First-principles data

Crystal & Space group & Method & Result \\
\hline
HfSiTe & No. 129 & r2SCAN+D4 & unit cell volume 134.7 Å³; number of formula units Z 2 \\
Ta3CN2 & No. 44 & PBEsol & cell volume V 275.6 Å³; number of formula units Z 4 \\
Cd4Sb2S & I4/mmm & r2SCAN+SOC & volume of the unit cell 388.9 Å³; number of atoms in the cell 14 \\
Ti2C & No. 164 & SevenNet-l3i5 (machine-learned potential) & unit-cell volume (Z = 1) 39.90 Å³; volume per atom 13.30 Å³ \\